According to rVV10, Hg3As2Br2 [P-1] has a cell volume V (Z = 1) of 216.7 Å³. At the r²SCAN+rVV10 level, Na₃Ni₅O₁₀Br₂ [P1] shows a cell volume V (20 atoms) of 288.4 Å³. According to GGA-PBE, Re₃PtB₅ [P3m1] has a cell volume V (Z = 1) of 92.97 Å³. According to PET-MAD-S 1.6 (machine-learned potential), Nb₃WO₈ [P2/m] has a cell volume V of 138.9 Å³, a number of formula units Z of 1 and a volume per atom of 11.57 Å³. According to PBEsol+D3(BJ), CaLa₂Zn [P4/mmm] (remark: doubtful: it relaxed to a cell whose proportions differ from the given one's by over 8%) has a cell volume V (Z = 1) of 114.8 Å³. According to PET-OMat-S (machine-learned potential), NpAsS [P4/nmm] has a cell volume V (Z = 2) of 120.8 Å³. According to r2SCAN meta-GGA, LiMgNiGe [F4̄3m] has a cell volume V (16 atoms) of 212.6 Å³ and a volume per atom of 13.29 Å³. According to r2SCAN meta-GGA, Na₂Ca₃H₂(PO₄)₂ [P2₁/c] has a cell volume V of 484.5 Å³ and a number of formula units Z of 2. According to r2SCAN meta-GGA, Cs2Au5In8 [P-3m1] has a cell volume V of 440.1 Å³, a number of atoms in the cell of 15 and a volume per atom of 29.34 Å³. According to r²SCAN+rVV10, InAlTe₂ [I4/mcm] has a cell volume V (16 atoms) of 484.6 Å³. According to HSEsol, Na₃As [P6₃cm] has a cell volume V (Z = 6) of 583.9 Å³ and a volume per atom of 24.33 Å³. According to GGA-PBEsol, Be₂Sn₂PAs₃ [C2] has a cell volume V (16 atoms) of 340.3 Å³ and a volume per atom of 21.27 Å³.